Computed values

optPBE-vdW predicts that W3Si4 [I4/mmm] has a conventional cell volume of 198.7 Å³ and a number of atoms in the cell of 14. DFT (r2SCAN) gives BaIn2P2 [P21/m] a conventional cell volume (Z = 4) of 555.0 Å³. DFT (r2SCAN) predicts that YbAl3 [Pm-3m] has a conventional cell volume (Z = 1) of 73.96 Å³. DFT-PBEsol gives IrNi3Si4 [Cc] a conventional cell volume of 399.4 Å³ and a number of formula units Z of 4. SCAN+rVV10 gives L12 tantalum trialuminide a conventional cell volume (4 atoms) of 61.89 Å³. r2SCAN+rVV10 gives Bi25O24Cl27 [Cm] a conventional cell volume of 3013 Å³ and a number of formula units Z of 2. DFT (LDA) gives uranium trisilicide [Pm-3m] a conventional cell volume of 62.40 Å³ and a number of formula units Z of 1. DFT-PBEsol predicts that AlW4 [I4/m] has a conventional cell volume of 154.6 Å³ and a number of formula units Z of 2. DFT-PBEsol predicts that cubic scandium fluoride has a conventional cell volume of 65.28 Å³, a number of atoms in the cell of 4 and a volume per atom of 16.32 Å³. DFT (r2SCAN) gives Fe2CoB [Pnma] a conventional cell volume of 155.8 Å³ and a number of formula units Z of 4. PET-OMat-S (machine-learned potential) gives Au2GaSb [I-42d] a conventional cell volume (16 atoms) of 365.6 Å³. r2SCAN+U gives SrNiO3 [Pbca] a conventional cell volume (Z = 8) of 481.6 Å³.